## NaNiBO3 in P213
r2SCAN+U, Reuss's bound at 300 K results
Reuss-averaged bulk modulus at room temperature from r2SCAN with a Hubbard U correction: 60.9 GPa